{"compound": "tetragonal BaLi2Te2", "space_group": "I4/mmm", "method": "PBEsol+D3(BJ)", "volume [Å3/atom]": 26.1}
{"compound": "monoclinic barium superoxide", "space_group": "C2", "method": "DFT (r2SCAN)", "volume [Å3/atom]": 15.4}
{"compound": "Nb2RhSi2", "space_group": "P4/mbm", "method": "DFT (r2SCAN)", "volume [Å3/atom]": 14.9}
{"compound": "NixGe1−xO (x = 0.938)", "space_group": "Fm-3m", "system": "statistically disordered mixed crystal", "method": "r²SCAN+U", "volume [Å3/atom]": 9.4}
{"compound": "orthorhombic Ti6GeSb", "space_group": "Amm2", "system": "superlattice period 1 + 1", "method": "WC", "volume [Å3/atom]": 16.4}
{"compound": "RbV(HPO3)2", "space_group": "Cmc21", "method": "r²SCAN+U", "volume [Å3/atom]": 13.2}
{"compound": "monoclinic Sc2SnSe2Te2", "space_group": "C2", "system": "ordered C2 structure", "method": "DFT (r2SCAN)", "volume [Å3/atom]": 28.5}
{"compound": "monoclinic GeIrSe4", "space_group": "C2/m", "method": "r²SCAN+rVV10", "volume [Å3/atom]": 21.7}